LDA gives K2CaBr4 (C2/m) a polycrystalline shear wave velocity of 1.718 km/s and an elastic-constant Debye temperature TD of 183.2 K. PBEsol gives Sr2ZnNAs (P2_1/m) a polycrystalline shear wave velocity of 2.636 km/s and an elastic-constant Debye temperature TD of 310.7 K. PBEsol gives Cu4TiTeS3 (Cm) a polycrystalline shear wave velocity of 2.650 km/s and an elastic-constant Debye temperature TD of 335.9 K. PBEsol gives ordered NaAl0.5In0.5H4 (Amm2) a polycrystalline shear wave velocity of 1.839 km/s and an elastic-constant Debye temperature TD of 255.5 K. HSE06 predicts that HfPtGa2 (Cmcm) has a polycrystalline shear wave velocity of 2.333 km/s and an elastic-constant Debye temperature TD of 304.3 K. PBEsol predicts that PbMgSnHgTe4 (P2/m) has a polycrystalline shear wave velocity of 1.542 km/s and an elastic-constant Debye temperature TD of 166.8 K. r2SCAN predicts that YLuSi2 (Pm) has a polycrystalline shear wave velocity of 3.357 km/s and an elastic-constant Debye temperature TD of 401.4 K. PBEsol gives TaMo2N (C2/m) a polycrystalline shear wave velocity of 3.127 km/s and an elastic-constant Debye temperature TD of 440.6 K.